Simulation summary

We ran r2SCAN+U on InCr(BF4)F2 (P1, #1) and found that its phonon cut-off frequency ν_max is 1182 1/cm, its highest longitudinal-optic mode frequency at the Brillouin zone centre is 1182 1/cm, its ⟨ω_ph⟩ is 340 1/cm, its Debye temperature from the mean phonon frequency is 652 K, its maximum phonon gap width Δω_max is 195 1/cm and its vibrational zero-point energy is 63.2 meV/atom.

When Fe(TeO3)F (P21/c) is calculated with r2SCAN+U, the phonon cut-off frequency ν_max is 790 1/cm, the highest longitudinal-optic mode frequency at the Brillouin zone centre is 790 1/cm, the ⟨ω_ph⟩ is 335 1/cm, the Debye temperature from the mean phonon frequency is 643 K, the maximum phonon gap width Δω_max is 12 1/cm and the vibrational zero-point energy is 62.4 meV/atom.